Calculated properties

When NaMgZnF6 (sodium magnesium zinc fluoride) (space group P42nm) is calculated with r2SCAN meta-GGA, the formation enthalpy is -2.8 eV atom⁻¹.
We ran DFT-LDA on Hg3SSe2 (space group Cmc21) and found that its formation enthalpy is -0.2 eV atom⁻¹.
When Hf2Al2C (hafnium aluminum carbide) (space group R-3m) is calculated with HSE06 hybrid DFT, the formation enthalpy is -0.5 eV atom⁻¹.
When intermetallic CaLaIrZn (space group Amm2) is calculated with HSE06 hybrid DFT, the formation enthalpy is -0.5 eV atom⁻¹.
We ran DFT (PBEsol) on MgAg2GeS4 (space group I-42m) and found that its formation enthalpy is -0.5 eV atom⁻¹.
We ran rev-vdW-DF2 on Mg2Ir3Sb (magnesium iridium antimonide) (space group P-3m1) (remark: doubtful: it includes the strain energy of another functional's geometry) and found that its formation enthalpy is 0.0 eV atom⁻¹.
When intermetallic CaIr2Al7 (space group I4/mmm) is calculated with rev-vdW-DF2 (remark: doubtful: it includes the strain energy of another functional's geometry), the formation enthalpy is -0.5 eV atom⁻¹.
We ran r2SCAN meta-GGA on YMnSn2 (space group Pbam) and found that its formation enthalpy is -0.5 eV atom⁻¹.
We ran PET-OMAD-S (machine-learned potential) on Cu2CdGeS4 (space group I-42m) and found that its formation enthalpy is -0.4 eV atom⁻¹.
We ran optB86b-vdW on SbI3Br2Cl6 (space group P-1) and found that its formation enthalpy is -0.5 eV atom⁻¹.
When zinc-blende CdTe is calculated with HSE06+D3, the formation enthalpy is -0.5 eV atom⁻¹. As measured, it has a formation enthalpy of -92.5 kJ/mol (single crystal, 298 K).
When CaBeAlSiSb (space group P3m1) is calculated with r2SCAN meta-GGA, the formation enthalpy is -0.4 eV atom⁻¹.
When BaCaS2 (space group R-3m) is calculated with RPA@r2SCAN, the formation enthalpy is -2.5 eV atom⁻¹.
We ran PBEsol+D3(BJ) on Ba2SrCaC4O12 (space group Pm) (remark: doubtful: it includes the strain energy of another functional's geometry) and found that its formation enthalpy is -2.5 eV atom⁻¹.
We ran r2SCAN+D4 on Bi2Ge3Te6 (space group C2/m) and found that its formation enthalpy is -0.1 eV atom⁻¹. When Bi2Ge3Te6 (R-3m) is measured, the formation enthalpy is -234 kJ/mol.
We ran r2SCAN meta-GGA on BaPm2PdO5 (space group P4/mbm) and found that its formation enthalpy is -2.9 eV atom⁻¹.
We ran r2SCAN meta-GGA on Rb3PtO4 (space group I4/mmm) and found that its formation enthalpy is -1.2 eV atom⁻¹.
We ran r2SCAN meta-GGA on V6CrRu (space group Cmmm) and found that its formation enthalpy is -0.2 eV atom⁻¹.
We ran r2SCAN+rVV10 on InGaS3 (indium gallium sulfide) (space group C2/m) and found that its formation enthalpy is -0.7 eV atom⁻¹.
When SrMg2N2 (strontium magnesium nitride) (space group P-3m1) is calculated with r2SCAN meta-GGA, the formation enthalpy is -0.9 eV atom⁻¹.
We ran r2SCAN+U on LaLuV2O6 (lanthanum lutetium vanadium oxide) (space group Pmn21) and found that its formation enthalpy is -3.2 eV atom⁻¹.
When intermetallic TiNb2Ru5Al2 (space group P4/mmm) is calculated with HSE06 hybrid DFT, the formation enthalpy is -0.8 eV atom⁻¹.
When cubic perovskite SrNbO3 (space group Pm-3m) is calculated with r2SCAN meta-GGA, the formation enthalpy is -3.1 eV atom⁻¹.
When Ag2GeTeSe2 (space group Imm2) is calculated with r2SCAN meta-GGA, the formation enthalpy is -0.2 eV atom⁻¹.
We ran r2SCAN+U on AcFeTcO6 (space group P312) and found that its formation enthalpy is -2.3 eV atom⁻¹.
We ran r2SCAN meta-GGA on Pd7Ge (palladium germanide) (space group Fm-3m) and found that its formation enthalpy is -0.2 eV atom⁻¹.
We ran r2SCAN+U on MnFeF6 (manganese iron fluoride) (space group P21/c) and found that its formation enthalpy is -2.7 eV atom⁻¹.
When LaRh6GaGe3 (lanthanum rhodium gallium germanide) (space group P-6m2) is calculated with r2SCAN meta-GGA, the formation enthalpy is -0.8 eV atom⁻¹.
We ran r2SCAN meta-GGA on intermetallic Zr2MoRu (space group Fm-3m) and found that its formation enthalpy is -0.3 eV atom⁻¹.
When intermetallic Mg3Sn2 (space group R-3c) is calculated with r2SCAN meta-GGA, the formation enthalpy is -0.1 eV atom⁻¹.
We ran r2SCAN meta-GGA on SrYAgS3 (strontium yttrium silver sulfide) (space group C2/m) and found that its formation enthalpy is -1.9 eV atom⁻¹.
We ran r2SCAN meta-GGA on KLuBeF6 (potassium lutetium beryllium fluoride) (space group P21/m) and found that its formation enthalpy is -3.9 eV atom⁻¹.